DFT results

compound, symmetry, method, remark, result
Co2 Ru1 W1, "P4/mmm, no. 123", r²SCAN, -, E_hull 114 meV per atom; crystal binding energy relative to isolated atoms 5.83 eV per atom; density of states at the Fermi level 0.52 per eV per atom; bare linear specific-heat coefficient γb 4.92 mJ/(mol K²); ρ 13.4 g/cc; formation energy E_f calculated with spin–orbit coupling (SOC) 0.103 eV per atom
MgIrSn2, Cmcm, r²SCAN, -, E_hull 0.0 meV per atom; crystal binding energy relative to isolated atoms 4.19 eV per atom; density of states at the Fermi level 0.27 per eV per atom; bare linear specific-heat coefficient γb 2.56 mJ/(mol K²); ρ 9.24 g/cc; formation energy E_f calculated with spin–orbit coupling (SOC) -0.336 eV per atom
Mg5 Zn4, "C2/m, no. 12", r²SCAN, -, E_hull 76 meV per atom; crystal binding energy relative to isolated atoms 1.64 eV per atom; density of states at the Fermi level 0.33 per eV per atom; bare linear specific-heat coefficient γb 6.93 mJ/(mol K²); ρ 3.70 g/cc
Ti3 Zn1 Zr1, "P-1, no. 2", r²SCAN, -, E_hull 74 meV per atom; crystal binding energy relative to isolated atoms 4.30 eV per atom; density of states at the Fermi level 1.07 per eV per atom; bare linear specific-heat coefficient γb 12.60 mJ/(mol K²); ρ 5.60 g/cc
Co1 Fe1 Sc1 Ti1, "F-43m, no. 216", r²SCAN, -, E_hull 115 meV per atom; crystal binding energy relative to isolated atoms 4.69 eV per atom; density of states at the Fermi level 0.27 per eV per atom; bare linear specific-heat coefficient γb 2.60 mJ/(mol K²); ρ 6.14 g/cc
Cu3 Sr3 Zn1, "Cmcm, no. 63", r²SCAN, -, E_hull 50 meV per atom; crystal binding energy relative to isolated atoms 2.72 eV per atom; density of states at the Fermi level 0.43 per eV per atom; bare linear specific-heat coefficient γb 7.07 mJ/(mol K²); ρ 4.94 g/cc
Y3Se2S, P-3m1, r²SCAN, -, E_hull 16 meV per atom; crystal binding energy relative to isolated atoms 5.49 eV per atom; density of states at the Fermi level 0.50 per eV per atom; bare linear specific-heat coefficient γb 7.14 mJ/(mol K²); ρ 5.51 g/cc
Cu3Ag, Pmmm, r²SCAN, -, E_hull 86 meV per atom; crystal binding energy relative to isolated atoms 3.55 eV per atom; density of states at the Fermi level 0.27 per eV per atom; bare linear specific-heat coefficient γb 2.56 mJ/(mol K²); ρ 9.56 g/cc
In1 Ir3 Sc4, "P4/mmm, no. 123", r²SCAN, -, E_hull 78 meV per atom; crystal binding energy relative to isolated atoms 5.89 eV per atom; density of states at the Fermi level 0.45 per eV per atom; bare linear specific-heat coefficient γb 8.40 mJ/(mol K²); ρ 10.16 g/cc; formation energy E_f calculated with spin–orbit coupling (SOC) -0.897 eV per atom
Ga4 Sr1 Zn6, "P-6m2, no. 187", r²SCAN, -, E_hull 97 meV per atom; crystal binding energy relative to isolated atoms 2.15 eV per atom; density of states at the Fermi level 0.22 per eV per atom; bare linear specific-heat coefficient γb 5.7 mJ/(mol K²); ρ 6.50 g/cc
Ba2 Ga1 In2, "C2/m, no. 12", r²SCAN, -, E_hull 50 meV per atom; crystal binding energy relative to isolated atoms 2.89 eV per atom; density of states at the Fermi level 0.54 per eV per atom; bare linear specific-heat coefficient γb 6.35 mJ/(mol K²); ρ 5.31 g/cc
Mg3Ni2Sn2, R-3m, r²SCAN, -, E_hull 70 meV per atom; crystal binding energy relative to isolated atoms 3.19 eV per atom; density of states at the Fermi level 0.34 per eV per atom; bare linear specific-heat coefficient γb 5.53 mJ/(mol K²); ρ 5.73 g/cc; formation energy E_f calculated with spin–orbit coupling (SOC) -0.194 eV per atom
As4 Hf1 Ni2 Pd2 Ti2, "Pm, no. 6", r²SCAN, -, E_hull 7 meV per atom; crystal binding energy relative to isolated atoms 4.85 eV per atom; density of states at the Fermi level 0.15 per eV per atom; bare linear specific-heat coefficient γb 4.0 mJ/(mol K²); ρ 8.52 g/cc; formation energy E_f calculated with spin–orbit coupling (SOC) -0.783 eV per atom
PrAuBi2, P4/nmm, r2SCAN+rVV10, 4f levels left out, E_hull 52 meV per atom; density of states at the Fermi level 0.34 per eV per atom; bare linear specific-heat coefficient γb 3.20 mJ/(mol K²); ρ 11.59 g/cc; formation energy E_f calculated with spin–orbit coupling (SOC) -0.654 eV per atom
Co1 Ir1 Pd1, "Pmmn, no. 59", r²SCAN, -, E_hull 85 meV per atom; crystal binding energy relative to isolated atoms 5.24 eV per atom; density of states at the Fermi level 0.91 per eV per atom; bare linear specific-heat coefficient γb 6.45 mJ/(mol K²); ρ 14.66 g/cc; formation energy E_f calculated with spin–orbit coupling (SOC) 0.066 eV per atom
YAuGa, P63/mmc, r²SCAN, -, E_hull 36 meV per atom; crystal binding energy relative to isolated atoms 4.35 eV per atom; density of states at the Fermi level 0.40 per eV per atom; bare linear specific-heat coefficient γb 2.85 mJ/(mol K²); ρ 9.46 g/cc; formation energy E_f calculated with spin–orbit coupling (SOC) -0.912 eV per atom